{"formula": "Rb2Ce2MnSe6", "sg": "C2/m", "xc": "r²SCAN+rVV10 shifted to the HSE06 gap", "computed onset above band gap [eV]": 0.04, "onset of direct absorption at 10 per μm [eV]": 1.54, "direct absorption at 589 nm [per μm]": 8.3, "efficiency of an ideal solar cell 0.5 μm thick by direct absorption [%]": 31.2}